Task: estimate the r2SCAN result for Pd$_{4}$BBi (C2/c).
Answer: real part of the dielectric function at 633 nm -5.5 and imaginary part of the dielectric constant at a wavelength of 633 nm 18